With DFT-r2SCAN, we obtain for CoPd3Al6 (P3m1) a volume of 15.2 Å³ per atom.
With r2SCAN+rVV10, we obtain for SrPbBr2Cl2 (P-4m2) (remark: doubtful) a hole mass (harmonic mean over directions) of 1.270 m_e.
With DFT-r2SCAN, we obtain for Cu3PSe2S2 (Pmn2_1) (temperature: 300 K) a lattice thermal conductivity of 2.6 W/(m K), an isotopically pure lattice thermal conductivity of 2.6 W/(m K), a lattice thermal conductivity in 100 nm grains of 1.4 W/(m K), a lattice thermal diffusivity of 1.3 mm²/s, an isochoric heat capacity of 2.02 MJ/(m³ K) and a heat capacity weighted anharmonic linewidth percent of frequency of 3.5.
With rev-vdW-DF2, we obtain for PtSe2I6 (P-1) a lowest optical phonon at the zone centre (negative if imaginary) of 21.62 cm⁻¹.
Calculations on Ni6SnAs (P4/mmm) with DFT-r2SCAN yield a bulk modulus of 196 GPa.
With r2SCAN+rVV10 with HSE06 band edges, we obtain for an orthorhombic GeAsSe (001)/tetragonal HfO2 (001) junction a valence offset (film less substrate) of 2.19 eV and a conduction offset (film less substrate) of -1.84 eV.
Calculations on a SrSn0.25Ti0.75O3/AgNb0.25Sb0.75O3 heterostructure grown on AgTaO3(001) with a dielectric-dependent hybrid+SOC (remark: this method failed a lab check: barrier for electrons) yield an electron barrier from the first layer into the second of -1.076 eV.
With r2SCAN+rVV10, we obtain for Ca2CdAs2 (Cmc2_1) a bulk over shear modulus of 1.59, a longitudinal sound speed of 4.43 km/s, a transverse sound speed of 2.59 km/s, a mean sound speed of 2.87 km/s, a Debye temperature of 292 K and a minimum lattice thermal conductivity of 0.62 W/(m K).
With DFT-r2SCAN, we obtain for Ca2ThH8 (Immm) a quadrupole coupling size (Th) of 950 MHz and a highest NQR line (Th) of 285 MHz.
Calculations on Na3Sc3RuO8 (R-3m) with DFT-HSE06 yield a calculated band gap of 2.05 eV.
Calculations on YRu2B2 (Fddd) with DFT-r2SCAN yield an energy of formation of -0.62 eV per atom.
With DFT-r2SCAN, we obtain for SrRuOsP2 (I-4m2) a mean Bader basin volume (Sr) of 18.5 Å³, a mean Bader basin volume (Ru) of 16.9 Å³, a mean Bader basin volume (Os) of 19.2 Å³ and a mean Bader basin volume (P) of 19.1 Å³.
Calculations on Fe6O7F5 (C2) with r2SCAN+U shifted to the HSE06 gap yield a calculated onset above band gap of 0.23 eV, an onset of direct absorption at 10 per μm of 2.21 eV, a direct absorption at 589 nm of 4.0 per μm and an efficiency of an ideal solar cell 0.5 μm thick by direct absorption of 17.3 %.
With DFT-r2SCAN, we obtain for La6CoGa2 (P-62m) a width of hyperbolic range of 0.00 eV and a mean interband ε2 from 800 to 2500 nm of 59.
Calculations on CaPt2Zn3 (Cmcm) with DFT-r2SCAN yield an absorption of a small sphere in water (400 to 700 nm) of 24 μm²/μm³ and an absorption of a small sphere in water (700 to 1350 nm) of 5.7 μm²/μm³.
With HSE06+SOC, we obtain for holes in Ba2Ag2HfSe5 (C2/m) a Seebeck coefficient at 900 K (doping 1e+18 per cm³) of 448 μV/K, a Seebeck coefficient at 900 K (doping 1e+19 per cm³) of 362 μV/K, a Seebeck coefficient at 900 K (doping 1e+20 per cm³) of 187 μV/K and a Seebeck coefficient at 900 K (doping 1e+21 per cm³) of 86 μV/K.